| compound | symmetry | method | remark | calculated band gap in one spin channel [eV] |
|---|---|---|---|---|
| CrCo2Si | Fm-3m, #225 | HSE06 hybrid DFT | - | 2.88 |
| Mn6Mg4KO15 | Im-3m, #229 | HSE06 hybrid DFT | - | 5.27 |
| Cs3KZn2F9 | P-3m1 | HSE06 hybrid DFT | - | 7.87 |
| MnBiAg2S4 | Pmn21, #31 | HSE06 hybrid DFT | - | 2.54 |
| Ru4Cu3PrO12 | Im-3, #204 | HSE06 hybrid DFT | 4f levels left out | 2.71 |
| Cu2Ag2F7 | Fd-3m, #227 | HSE06 hybrid DFT | - | 4.24 |
| Cr4GaS8 | F-43m, #216 | HSE06 hybrid DFT | - | 1.64 |
| PdCu5Y2Ba4O14 | Fmmm, #69 | HSE06 hybrid DFT | - | 0.32 |
| Mn2ZnTe4 | Fd-3m, #227 | HSE06 hybrid DFT | - | 0.76 |
| TiNbVSn | F-43m | HSE06 hybrid DFT | - | 1.33 |
| La6SbO12 | R-3, #148 | HSE06 hybrid DFT | - | 5.36 |
| CrLi6H8 | Fm-3m, #225 | HSE06 hybrid DFT | - | 4.55 |